Compound & Space group & Case & Functional & Remark & Result \\
\hline
trigonal Y3As2Se & P-3m1, #164 & - & DFT-r2SCAN & - & average volume of yttrium atoms by Bader partitioning 15.8 Å^3; average volume of arsenic atoms by Bader partitioning 33.3 Å^3; average volume of selenium atoms by Bader partitioning 33.1 Å^3 \\
cubic W7Ir & Pm-3, #200 & - & LAK & - & calculated Eg 0.00 eV \\
orthorhombic BaPbSn2O6 & Pmm2, #25 & K atom occupying a Ba lattice site (K_Ba), 1 in 4 & DFT-PBEsol & - & substitution energy 4.47 eV \\
amorphous Ta0.6Si0.4O2.3 on Si3Ge & - & - & r2SCAN with hybrid band edges & a learned potential made the glass; this method failed its lab check & CBO (Ta0.6Si0.4O2.3 minus Si3Ge) 1.189 eV; VBO (barrier for holes from Si3Ge into Ta0.6Si0.4O2.3) 4.275 eV \\